First-principles data

We ran HSE on Ag₂Ga₂S₃Te [C2, no. 5] ((001) biaxial strain, ε = -3%) and found that its lowest q = 0 optical phonon frequency ν_opt (minus sign if imaginary) is 26.85 cm^-1. We ran r²SCAN on Li₆YLuAs₄ [C2/m, no. 12] ((100) biaxial strain, ε = +3%) and found that its lowest q = 0 optical phonon frequency ν_opt (minus sign if imaginary) is 75.00 cm^-1. When stannite Cu₂HgGeS₄ is calculated with LDA, the lowest q = 0 optical phonon frequency ν_opt (minus sign if imaginary) is 48.19 cm^-1. When Ru₂PtAl₃ [Cmmm, no. 65] (under 3 GPa) is calculated with r²SCAN, the lowest q = 0 optical phonon frequency ν_opt (minus sign if imaginary) is 115.3 cm^-1. We ran GGA-PBEsol on HP-Bi₂O₃ ((0001) biaxial strain, ε = -0.8%) and found that its lowest q = 0 optical phonon frequency ν_opt (minus sign if imaginary) is 44.42 cm^-1, its orientationally averaged electronic relative permittivity εr,∞ is 7.906, its orientationally averaged refractive index in the long-wavelength limit is 2.812 and its birefringence n∥ − n⊥ relative to the optic axis is 0.002. In the lab, unstrained Bi2O3 (α (bismite), P21/c) shows a refractive index of 2.42 (at 589 nm). When WAl₂ [Cmcm, no. 63] (under 6 GPa) is calculated with HSE, the lowest q = 0 optical phonon frequency ν_opt (minus sign if imaginary) is 134.7 cm^-1. We ran r²SCAN on SrHfF₆ [R3̄m, no. 166] and found that its lowest q = 0 optical phonon frequency ν_opt (minus sign if imaginary) is -68.71 cm^-1, its orientationally averaged electronic relative permittivity εr,∞ is 2.297, its orientationally averaged refractive index in the long-wavelength limit is 1.516 and its birefringence n∥ − n⊥ relative to the optic axis is 0.027. We ran LDA on PbGe₂SeTe₂ [P3m1, no. 156] and found that its lowest q = 0 optical phonon frequency ν_opt (minus sign if imaginary) is 50.89 cm^-1.